Computed values

formula; symmetry; method; longest distance from O to its first shell of neighbours [Å]
KNbO3; Amm2; r2SCAN; 1.994